Simulation summary

crystal  symmetry  theory  result
Y₂O₂(SeO₃)  P2₁/m  r²SCAN+rVV10  conventional cell volume 238.2 Å³; number of atoms in the cell 16
GdPd₂Ga₃  P6/mmm  r2SCAN meta-GGA  conventional cell volume (6 atoms) 104.7 Å³
HfSi3C4  P3m1  DFT (PBE)  conventional cell volume (Z = 1) 95.21 Å³
ZrCu₂Pb  P6₃/mmc  r2SCAN meta-GGA  conventional cell volume (8 atoms) 141.3 Å³